DFT results

Crystal  Symmetry  System  Functional  Remark  Result  expt.
double perovskite CoO6Sr2U  -  -  r2SCAN+U  -  hole mass (along b) 1.1 m_e; hole mass (at 5° from a) 1.8 m_e; hole mass (at 5° from the normal to the ab plane) 2.9 m_e  -
Mg3Te7Zn4  R3m  -  PET-OMat-S (machine-learned potential)  -  elastic constant C44 12.81 GPa; Poisson's ratio (Hill average) 0.321; longitudinal speed of sound in a polycrystal 3.601 km/s; transverse speed of sound in a polycrystal 1.851 km/s; elastic Debye temperature 195.1 K  -
In2Ir2Sr  I4/mmm  Cd replacing In, on 1 of 10 sublattice sites  HSE06 hybrid DFT  -  density of states within about 0.4 eV of the Fermi level 0.383 states/eV per atom  -
Ba3Ir2O9  R-3c  -  HSE06 hybrid DFT  -  calculated band gap 2.35 eV  -
TiCr2  Fd-3m  -  r2SCAN+rVV10  -  bulk modulus 216 GPa  TiCr2 (C14, P63/mmc): bulk modulus = 159 GPa
Cs2F12Hg3Rb  C2  -  r2SCAN meta-GGA  -  largest spin moment within a sphere 0.29 μB  -
O12Rb2RuTa3  R-3m  -  r2SCAN meta-GGA  -  electrons per atom (filled shells, O 2p) 4.8; band centre from the valence band top (filled shells, O 2p) -2.74 eV  -
F2NP  Cmc2_1  -  r2SCAN+rVV10  -  elastic constant (C11) 31.0 GPa; elastic constant (C12) 3.0 GPa; elastic constant (C13) 8.7 GPa; elastic constant (C22) 28.4 GPa; elastic constant (C23) 11.3 GPa; elastic constant (C33) 75.8 GPa  -
Au2Ge2Y  I4/mmm  -  r2SCAN meta-GGA  -  calculated band gap with spin-orbit coupling 0.00 eV  -
IrCo5Ag2  Amm2  -  HISS  -  density of states within about 0.2 eV of the Fermi level 0.321 states/eV per atom; spin polarisation near the Fermi level -40.79 %; largest spin moment on one atom 2.099 μB  -
K2S6Sc2Sn  C2/m  -  r2SCAN+rVV10  -  calculated least direct gap with spin-orbit coupling 2.03 eV  -
NaPF6  Fm-3m  -  r2SCAN meta-GGA  -  electrons per atom (filled shells, P 3p) 0.8; band centre from the valence band top (filled shells, P 3p) -5.39 eV; electrons per atom (filled shells, F 2p) 5.6; band centre from the valence band top (filled shells, F 2p) -2.17 eV  -
bismuth tantalate  Pnna  Bi-on-Ta antisite defect, Δμ at the growth limit of lowest defect ΔHf  r2SCAN with HSE06 band edges  further charges may be stable  formation energy with Fermi level in mid gap 1.20 eV  -
AlP  F-43m  temperature: 300, grain: 20  Boltzmann equation in PET-MAD, on a structure that the potential relaxed and DFT didn't  -  mean lattice thermal conductivity in grains of 20 nm at 300 K by the Boltzmann equation in a learned potential 14.85 W/(m K)  -
AuLaS2  Pnnm  -  r2SCAN+SOC  doubtful: it includes the strain energy of another functional's geometry  formation energy -1.61 eV/atom  -
Y3Mg2Ag3  Immm  -  r2SCAN meta-GGA  -  plasma frequency 3.93 eV; rms Fermi velocity 5.20 ×10⁵ m/s; resistivity times mean free path 18.1 ×10⁻¹⁶ Ω m²; lowest plasma frequency 3.54 eV; highest plasma frequency 4.58 eV; resistivity times mean free path along best axis 14.4 ×10⁻¹⁶ Ω m²  -
In4IrMg  I4/mcm  -  r2SCAN meta-GGA  -  formation energy -0.25 eV/atom  -
Al2Cu2Se3Te  C2  evaluated at temperature T = 600 K  r2SCAN meta-GGA  -  lattice thermal conductivity within one 100 nm grain (a) 1.5 W/(m K); lattice thermal conductivity within one 100 nm grain (b) 1.5 W/(m K); lattice thermal conductivity within one 100 nm grain (c) 1.4 W/(m K)  -
GaInNi2O5  P-1  -  r2SCAN+U  -  volume 10.8 Å³/atom  -
BaCu2Pd3  P6/mmm  -  r2SCAN meta-GGA  -  interband ε2 (3 eV) 11; interband ε2 (5 eV) 6.3  -
N3Ti4  I4/mmm  -  N12  -  density of states within about 0.2 eV of the Fermi level 0.548 states/eV per atom  -
Ca2F2O2  C2/m  -  r2SCAN meta-GGA  -  bulk modulus 92 GPa  -
Cs2Ba2US6  C2/m  -  r2SCAN+rVV10  -  rms displacement along one axis at 0 K (Cs) 0.051 Å; rms displacement along one axis at 0 K (Ba) 0.043 Å; rms displacement along one axis at 0 K (U) 0.031 Å; rms displacement along one axis at 0 K (S) 0.057 Å  -
Pt2SiSnTi2  Pm  Ti vacancy, 1b (0.63, 0.5, 0.88)  r2SCAN with HSE06 band edges  -  zero phonon line (hole capture at charge -4) 0.77 eV; relaxation energy (hole capture at charge -4) 0.03 eV; emission peak if radiative (hole capture at charge -4) 0.73 eV; emission width at 300 K (hole capture at charge -4) 0.10 eV  -